| Formula | Symmetry | Case | Theory | Remark | Formation energy with the Fermi level at midgap [eV] |
|---|---|---|---|---|---|
| Cd2AsCl2 | P21/c, monoclinic | point defect O_Cl, lattice site 4e (0.42, 0.2, 0.92), growth environment where the defect forms most readily | r2SCAN+rVV10 with HSE06 band edges | - | 0.35 |
| Ba7Zr(BO3)6 | R-3, rhombohedral | point defect V_O, 18f site at (0.04, 0.87, 0.17), most favorable growth conditions for the defect | r2SCAN with HSE06 band edges | - | 1.22 |
| monoclinic aluminum orthoniobate | C2/m, monoclinic | point defect H_i, under the most favorable growth conditions for the defect | r2SCAN with HSE06 band edges | - | 0.14 |
| CsHoZnTe3 | Cmcm, orthorhombic | point defect Al_Zn, under the most favorable growth conditions for the defect | r2SCAN+rVV10 with HSE06 band edges | - | 0.16 |
| C9H10N4S2 | P-1, triclinic | point defect V_C, Wyckoff 2i, x = 0.09, y = 0.72, z = 0.44, at equilibrium with the decomposition phases | r2SCAN+rVV10 with HSE06 band edges | - | 0.48 |
| AuPS4 | P-1, triclinic | point defect Ho_Au, 1h site at (0.5, 0.5, 0.5), under the most favorable growth conditions for the defect | r2SCAN+rVV10 with HSE06 band edges | - | 1.46 |
| BaSi(PO4)2 | C2/m, monoclinic | point defect Cl_O, Wyckoff position 4i (0.32, 0, 0.88), at the chemical potential limit that most favours the defect | r2SCAN with HSE06 band edges | - | 2.26 |
| VO(PO4) | P4/n | Co on V's site, in the growth that favours it most | r2SCAN+rVV10 with HSE06 band edges | - | 2.55 |
| alpha-germanium(II) telluride | - | point defect Ag_i, under the most favorable growth conditions for the defect | r2SCAN+rVV10 with HSE06 band edges | - | 1.59 |
| MgSnO3 | R3c | interstitial H, in the growth that favours it most | r2SCAN with HSE06 band edges | - | 0.00 |
| SnTe (stannous telluride) | Pnma, orthorhombic | point defect V_Sn, under the most favorable growth conditions for the defect | r2SCAN+rVV10 with HSE06 band edges | - | 0.55 |
| SrTiN2 | P4/nmm, tetragonal | point defect V_N, Wyck. 2a, frac. coords. 0.75 0.25 0, most defect-favoring growth limit | r2SCAN with HSE06 band edges | - | -0.19 |
| Y2Mo3O12 (yttrium molybdate) | Pba2, orthorhombic | point defect Cl_O, growth environment most conducive to this defect, lattice site 4c (0.18, 0.37, 0.64) | r2SCAN with HSE06 band edges | - | 0.49 |
| GaAlTe3 | Cc | Ga on Al's site, in the growth that favours it most | r2SCAN+rVV10 with HSE06 band edges | - | -0.01 |
| Cu3SbS4 | Pmn21, orthorhombic | point defect Sb_S, Wyck. 2a, frac. coords. 0 0.18 0.64, most defect-favoring growth limit | r2SCAN with HSE06 band edges | further charges may be stable | 2.07 |
| AlSb | F-43m | O on Sb's site, in the growth that favours it most | r2SCAN+rVV10 with HSE06 band edges | further charges may be stable | 3.34 |
| wurtzstannite copper zinc tin sulphide | - | point defect H_i, under the most favorable growth conditions for the defect | r2SCAN with HSE06 band edges | - | 1.57 |
| rock-salt lanthanum monophosphide | - | point defect V_P, under the most favorable growth conditions for the defect | r2SCAN+rVV10 with HSE06 band edges | further charges may be stable; Its formation energy is below zero at every Fermi level, so either the crystal takes up this defect in bulk, or a competing phase that would limit it isn't listed | -1.28 |
| Sr2MgAs2 | Cmc21 | Fe on Mg's site, in the growth that favours it most | r2SCAN+rVV10 with HSE06 band edges | - | 0.74 |
| PbFCl-type neodymium oxide chloride | - | point defect V_Nd, under the most favorable growth conditions for the defect | r2SCAN with HSE06 band edges | - | 1.88 |
| SrSnTeO6 | P312 | F on O's site, in the growth that favours it most | r2SCAN with HSE06 band edges | - | 0.60 |
| Hg2Cd2ZnSe5 | I-4m2 | Cd vacancy, in the growth that favours it most | r2SCAN+rVV10 with HSE06 band edges | further charges may be stable | 1.51 |
| Ag3TaS4 | P-43m | interstitial Ag, in the growth that favours it most | r2SCAN+rVV10 with HSE06 band edges | further charges may be stable | 1.19 |
| aragonite calcium carbonate | Pnma, orthorhombic | point defect Y_Ca, under the most favorable growth conditions for the defect | r2SCAN with HSE06 band edges | further charges may be stable | 0.29 |